| formula | symmetry | system | method | remark | result |
|---|---|---|---|---|---|
| wurtzite AlN | - | B_Al–Mg_Al center | DFT-r2SCAN | - | (0/+1) thermodynamic transition level above the valence band edge -0.15 eV; (−1/0) thermodynamic transition level above the valence band edge 0.87 eV |
| KYPaS4 | Imma | - | r2SCAN+rVV10 | - | net magnetic moment μ 0.1 μB/atom |
| 1:2 ordered perovskite Ba3MgTa2O9 | - | K_Ba center, site 2d at 1/3 2/3 0.34 | r2SCAN with HSE06 band edges | further charges may be stable | number of unpaired electrons per defect of charge 0 1; number of unpaired electrons per defect of charge -1 0.00 |
| Nb3Te(100)/ZnP2(001) | - | - | r2SCAN+rVV10 | this method failed a lab check: work of separation | ideal work of separation (W_sep) 2.60 J m-2 |
| MnRuP4 | P2/m | - | DFT-PBEsol | - | density of states within about 0.4 eV of the Fermi energy 0.441 states/eV per atom; degree of spin polarisation around EF -42.22 %; largest local magnetic moment (spin contribution) 0.939 μB |
| ordered Hg0.25Cd0.75Cl2 | R-3m | O_Cl center, site 18h at 0.16 0.84 0.58 | r2SCAN+rVV10 with HSE06 band edges | - | ZPL energy for electron capture by the 0 charge state 2.11 eV; E_rel (e⁻ capture at q = 0) 1.03 eV; mean phonon energy ħω for electron capture at q = 0 21 meV; lower bound on the HR factor for electron capture at charge 0 47.9; classical nonradiative multiphonon (NMP) barrier for electron capture in charge state 0 0.29 eV; PL band maximum ħω_max for radiative capture of a CBM electron in charge state 0 1.09 eV |
| ZnGa7 | Fm-3m | - | DFT-r2SCAN | - | electronic DOS at the Fermi energy 0.33 per eV per atom |
| CuBeP | P4/nmm | - | DFT-r2SCAN | - | mh (∥ ab) 0.23 m0; m*h,∥c 0.21 m0 |
| MgZnTe2 | Pna21 | (010) surface, 8.9 Å film | r2SCAN+D3(BJ)+SOC | doubtful: it includes the strain energy of another functional's geometry | surface energy σ 0.4 J m-2 |
| Ta3Cr8Ga | P3m1 | - | DFT-r2SCAN | - | reflectance at 450 nm 62 %; reflectance at 550 nm 61 %; reflectance at 633 nm 59 %; reflectance at 650 nm 59 % |
| FeCr2SeS3 | Cm | at 300 K | DFT-r2SCAN | - | κph ∥ a 2.1 W/m-K; κ_lat (b axis) 4.0 W/m-K; κ_lat (c axis) 3.1 W/m-K |
| FeNi7Pd2 | P2/m | - | DFT-r2SCAN | - | volume 12 Å^3/atom |
| AuAgIn4 | P4/mmm | - | HSEsol | without LO-TO splitting | top zone-centre optical mode 157 1/cm |
| ordered LiIn0.5Ga0.5Se2 | I-4 | - | DFT-HSE06 | - | ΔEf -1.0 eV/atom |
| V2MoS6 | P-6m2 | - | rev-vdW-DF2 | - | density of states within about 0.2 eV of the Fermi energy 0.422 states/eV per atom; degree of spin polarisation around EF -33.77 %; largest local magnetic moment (spin contribution) 0.664 μB |
| HfZrAs | P-62m | - | DFT-r2SCAN | - | real part of the dielectric function at 633 nm -6.1; imaginary relative permittivity (2nk) at 633 nm 37 |
| Cu2HgGeTe3S | Cm | - | r2SCAN+rVV10 | - | bulk modulus B0 59 GPa |
| Cu2CdSiTeS3 | Cm | holes | HSE06 + SOC | - | Seebeck coefficient (1e+18 cm⁻³ doping, 900 K) 733 uV/K; Seebeck coefficient (1e+19 cm⁻³ doping, 900 K) 535 uV/K; Seebeck coefficient (1e+20 cm⁻³ doping, 900 K) 338 uV/K; Seebeck coefficient (1e+21 cm⁻³ doping, 900 K) 153 uV/K |
| TaRu3 | P-6m2 | - | DFT-r2SCAN | - | thermal pressure coefficient along the a axis at room temperature 6.9 MPa/K; thermal pressure coefficient along the b axis at room temperature 6.9 MPa/K; c-axis thermal pressure coefficient at room temperature 1.9 MPa/K |
| CuP4S3Br | P-1 | - | DFT-HSE06 | - | theoretical electronic band gap 2.9 eV |
| Fr2NiCl5 | P4/mmm | - | r2SCAN+U+rVV10 | - | ab-plane effective electron mass 7.6 m0 |
| Sb3AsSe6 | P2_1/m | - | r2SCAN and r2SCAN+rVV10 | - | wavenumber of the highest-lying longitudinal polar phonon 252 1/cm |
| CsRb2Bi | Fm-3m | - | DFT-r2SCAN | - | ΔEf -0.5 eV/atom |
| hexagonal GeSb2Te4(0001) surface | R-3m | - | r2SCAN+rVV10 | - | valence band maximum below the vacuum level 5.0 eV |